Computed values

BaZn$_{2}$Sn$_{2}$ (P4/nmm, No. 129)
functional: r²SCAN
high-frequency edge of the phonon DOS: 184 cm^-1
mean vibrational frequency: 104 cm^-1
Debye temperature from the mean phonon frequency: 199 K
widest gap in the phonon density of states: 21 cm^-1
zero-point energy correction: 19.3 meV per atom
c$_{v}$ at 298 K: 0.241 kJ/(kg K)

CaTe (Pm-3m)
functional: r2SCAN+rVV10
remark: has imaginary modes; may be too low, without LO-TO splitting
high-frequency edge of the phonon DOS: 225 cm^-1

Ag2GaAlTe4 (I-4)
functional: r2SCAN+rVV10
high-frequency edge of the phonon DOS: 318 cm^-1
maximum longitudinal phonon frequency at the Gamma point: 316 cm^-1
mean vibrational frequency: 131 cm^-1
Debye temperature from the mean phonon frequency: 251 K
widest gap in the phonon density of states: 87 cm^-1
zero-point energy correction: 24.3 meV per atom

Ca$_{3}$Si$_{2}$As$_{4}$ (C2/c, No. 15)
functional: r²SCAN
high-frequency edge of the phonon DOS: 494 cm^-1
mean vibrational frequency: 194 cm^-1
Debye temperature from the mean phonon frequency: 372 K
widest gap in the phonon density of states: 69 cm^-1
zero-point energy correction: 36.1 meV per atom
c$_{v}$ at 298 K: 0.432 kJ/(kg K)

G-La2Si2O7 (P21/c)
functional: r²SCAN
high-frequency edge of the phonon DOS: 1123 cm^-1
maximum longitudinal phonon frequency at the Gamma point: 1123 cm^-1
mean vibrational frequency: 428 cm^-1
Debye temperature from the mean phonon frequency: 820 K
widest gap in the phonon density of states: 152 cm^-1
zero-point energy correction: 79.5 meV per atom

SrAu$_{2}$Ge$_{2}$ (I4/mmm, No. 139)
functional: r²SCAN
high-frequency edge of the phonon DOS: 217 cm^-1
mean vibrational frequency: 104 cm^-1
Debye temperature from the mean phonon frequency: 200 K
widest gap in the phonon density of states: 40 cm^-1
zero-point energy correction: 19.4 meV per atom
c$_{v}$ at 298 K: 0.194 kJ/(kg K)

CaCuGe2O6 (P21/c)
functional: r²SCAN
high-frequency edge of the phonon DOS: 879 cm^-1
maximum longitudinal phonon frequency at the Gamma point: 879 cm^-1
mean vibrational frequency: 378 cm^-1
Debye temperature from the mean phonon frequency: 725 K
widest gap in the phonon density of states: 70 cm^-1
zero-point energy correction: 70.3 meV per atom

CaMn2P2 (P-3m1)
functional: r²SCAN
high-frequency edge of the phonon DOS: 356 cm^-1
mean vibrational frequency: 211 cm^-1
Debye temperature from the mean phonon frequency: 405 K
widest gap in the phonon density of states: 34 cm^-1
zero-point energy correction: 39.2 meV per atom
c$_{v}$ at 298 K: 0.535 kJ/(kg K)

FrK4F5 (C2/m)
functional: r²SCAN
high-frequency edge of the phonon DOS: 313 cm^-1
maximum longitudinal phonon frequency at the Gamma point: 313 cm^-1
mean vibrational frequency: 146 cm^-1
Debye temperature from the mean phonon frequency: 279 K
widest gap in the phonon density of states: 0 cm^-1
zero-point energy correction: 27.1 meV per atom

InSiS$_{3}$ (C2/m, No. 12)
functional: r2SCAN+rVV10
high-frequency edge of the phonon DOS: 583 cm^-1
mean vibrational frequency: 247 cm^-1
Debye temperature from the mean phonon frequency: 475 K
widest gap in the phonon density of states: 55 cm^-1
zero-point energy correction: 46.0 meV per atom
c$_{v}$ at 298 K: 0.451 kJ/(kg K)

NaMo$_{2}$(PO$_{4}$)$_{3}$ (C2, No. 5)
functional: r2SCAN+U
high-frequency edge of the phonon DOS: 1241 cm^-1
maximum longitudinal phonon frequency at the Gamma point: 1241 cm^-1
mean vibrational frequency: 478 cm^-1
Debye temperature from the mean phonon frequency: 917 K
widest gap in the phonon density of states: 219 cm^-1
zero-point energy correction: 88.9 meV per atom

RbLuS$_{2}$ (R$\bar{3}$m, No. 166)
functional: r2SCAN+rVV10
high-frequency edge of the phonon DOS: 301 cm^-1
maximum longitudinal phonon frequency at the Gamma point: 301 cm^-1
mean vibrational frequency: 163 cm^-1
Debye temperature from the mean phonon frequency: 313 K
widest gap in the phonon density of states: 40 cm^-1
zero-point energy correction: 30.4 meV per atom